compound, symmetry, theory, coefficient of the T-linear term in the electronic heat capacity [mJ/(mol K²)]
TaNbW4, P-3m1, PBEsol+DMFT, 6.900